formula	symmetry	case	theory	remark	result
monoclinic LuYO$_4$	Cm, no. 8	conduction-band electrons	r²SCAN + SOC	-	Seebeck coefficient at 900 K (doping 1e+18 per cm³) -842 μV/K; Seebeck coefficient at 900 K (doping 1e+19 per cm³) -644 μV/K; Seebeck coefficient at 900 K (doping 1e+20 per cm³) -445 μV/K; Seebeck coefficient at 900 K (doping 1e+21 per cm³) -245 μV/K
orthorhombic ScCuSrSeS$_2$	Cmcm, no. 63	conduction-band electrons	HSE06 + SOC	-	Seebeck coefficient at 900 K (doping 1e+18 per cm³) -621 μV/K; Seebeck coefficient at 900 K (doping 1e+19 per cm³) -424 μV/K; Seebeck coefficient at 900 K (doping 1e+20 per cm³) -233 μV/K; Seebeck coefficient at 900 K (doping 1e+21 per cm³) -88 μV/K
orthorhombic ruthenium silicide (RuSi$_2$)	Cmce, no. 64	conduction-band electrons	r²SCAN + SOC	The undoped crystal's own electrons and holes change the coefficient by 10 μV/K or more up to 10¹⁸ per cm³ at 600 K and up to 10¹⁹ at 900 K, and the second set's often at heavier doping and lower temperature too. Those values, of which some even have their sign reversed, hang on the gap, and on giving electrons and holes the same relaxation time. HSE06 gives these bands a gap of 1.13 eV	Seebeck coefficient at 900 K (doping 1e+18 per cm³) 200 μV/K; Seebeck coefficient at 900 K (doping 1e+19 per cm³) -545 μV/K; Seebeck coefficient at 900 K (doping 1e+20 per cm³) -421 μV/K; Seebeck coefficient at 900 K (doping 1e+21 per cm³) -229 μV/K
hexagonal actinium(III) bromide	P6$_3$/m, no. 176	conduction-band electrons	HSE06 + SOC	-	Seebeck coefficient at 900 K (doping 1e+18 per cm³) -599 μV/K; Seebeck coefficient at 900 K (doping 1e+19 per cm³) -402 μV/K; Seebeck coefficient at 900 K (doping 1e+20 per cm³) -212 μV/K; Seebeck coefficient at 900 K (doping 1e+21 per cm³) -82 μV/K
monoclinic TiSrGe$_2$O$_7$	C2, no. 5	hole-type charge carriers	HSE06 + SOC	-	Seebeck coefficient at 900 K (doping 1e+18 per cm³) 826 μV/K; Seebeck coefficient at 900 K (doping 1e+19 per cm³) 628 μV/K; Seebeck coefficient at 900 K (doping 1e+20 per cm³) 430 μV/K; Seebeck coefficient at 900 K (doping 1e+21 per cm³) 236 μV/K
monoclinic Ba₂GaSnP	#11	negative charge carriers (e⁻)	HSE06 + SOC	-	Seebeck coefficient at 900 K (doping 1e+18 per cm³) 52 μV/K; Seebeck coefficient at 900 K (doping 1e+20 per cm³) -216 μV/K; Seebeck coefficient at 900 K (doping 1e+21 per cm³) -93 μV/K
alpha-PbO2-type magnesium difluoride	-	conduction-band electrons	HSE06 + SOC	-	Seebeck coefficient at 900 K (doping 1e+18 per cm³) -554 μV/K; Seebeck coefficient at 900 K (doping 1e+19 per cm³) -357 μV/K; Seebeck coefficient at 900 K (doping 1e+20 per cm³) -172 μV/K
orthorhombic BaSnSi₂O₆	#63	mobile holes (h⁺)	HSE06 + SOC	The holes are so heavy that they may hop rather than move in bands, which the calculation assumes	Seebeck coefficient at 900 K (doping 1e+18 per cm³) 818 μV/K; Seebeck coefficient at 900 K (doping 1e+19 per cm³) 620 μV/K; Seebeck coefficient at 900 K (doping 1e+20 per cm³) 421 μV/K; Seebeck coefficient at 900 K (doping 1e+21 per cm³) 221 μV/K
trigonal SiAs$_4$Te$_7$	P$\bar{3}$m1, no. 164	hole-type charge carriers	HSE06 + SOC	-	Seebeck coefficient at 900 K (doping 1e+21 per cm³) 50 μV/K
rhombohedral Sr$_7$SnB$_6$O$_{18}$	R$\bar{3}$, no. 148	hole-type charge carriers	r²SCAN + SOC	The holes are so heavy that they may hop rather than move in bands, which the calculation assumes	Seebeck coefficient at 900 K (doping 1e+18 per cm³) 873 μV/K; Seebeck coefficient at 900 K (doping 1e+19 per cm³) 675 μV/K; Seebeck coefficient at 900 K (doping 1e+20 per cm³) 476 μV/K; Seebeck coefficient at 900 K (doping 1e+21 per cm³) 278 μV/K
Ni2In-type strontium dihydride	-	hole-type charge carriers	r²SCAN + SOC	-	Seebeck coefficient at 900 K (doping 1e+18 per cm³) 554 μV/K; Seebeck coefficient at 900 K (doping 1e+19 per cm³) 356 μV/K; Seebeck coefficient at 900 K (doping 1e+20 per cm³) 168 μV/K
InSiTe3	C2/m	holes	HSE06 + SOC	-	Seebeck coefficient at 900 K (doping 1e+18 per cm³) 415 μV/K; Seebeck coefficient at 900 K (doping 1e+19 per cm³) 457 μV/K; Seebeck coefficient at 900 K (doping 1e+20 per cm³) 273 μV/K; Seebeck coefficient at 900 K (doping 1e+21 per cm³) 114 μV/K
monoclinic CaSr$_2$TeO$_6$	P2$_1$/c, no. 14	conduction-band electrons	HSE06 + SOC	-	Seebeck coefficient at 900 K (doping 1e+18 per cm³) -549 μV/K; Seebeck coefficient at 900 K (doping 1e+19 per cm³) -352 μV/K; Seebeck coefficient at 900 K (doping 1e+20 per cm³) -171 μV/K; Seebeck coefficient at 900 K (doping 1e+21 per cm³) -81 μV/K
BiTaO4	Pnc2	electrons	HSE06 + SOC	-	Seebeck coefficient at 900 K (doping 1e+18 per cm³) -772 μV/K; Seebeck coefficient at 900 K (doping 1e+19 per cm³) -573 μV/K; Seebeck coefficient at 900 K (doping 1e+20 per cm³) -376 μV/K; Seebeck coefficient at 900 K (doping 1e+21 per cm³) -183 μV/K
orthorhombic tantalum ruthenium phosphide (TaRuP)	Pnma, no. 62	hole-type charge carriers	HSE06 + SOC	-	Seebeck coefficient at 900 K (doping 1e+18 per cm³) -5 μV/K; Seebeck coefficient at 900 K (doping 1e+19 per cm³) -5 μV/K; Seebeck coefficient at 900 K (doping 1e+20 per cm³) -5 μV/K; Seebeck coefficient at 900 K (doping 1e+21 per cm³) -1 μV/K
tetragonal cadmium indium tin arsenide (CdIn$_2$SnAs$_4$)	I$\bar{4}$2m, no. 121	conduction-band electrons	HSE06 + SOC	-	Seebeck coefficient at 900 K (doping 1e+18 per cm³) -159 μV/K; Seebeck coefficient at 900 K (doping 1e+19 per cm³) -97 μV/K